Calculated properties

1. LuNi$_4$Ge (F-43m, #216): DFT-r2SCAN formation energy -0.31 eV/atom